Within PBEsol, tetragonal strontium zirconium titanium oxide (Sr₂ZrTiO₆) (P4mm, #99) is found to have a relative permittivity ε_r (electronic contribution, averaged over directions) of 5.024, a n_∞ (orientational average) of 2.241 and a signed birefringence (n_ε − n_ω) of -0.083.
cubic Li₈Te₃O (Pm-3m, #221) was studied in PBEsol, where its relative permittivity ε_r (electronic contribution, averaged over directions) equals 5.104, its n_∞ (orientational average) equals 2.259 and its signed birefringence (n_ε − n_ω) equals 0.000.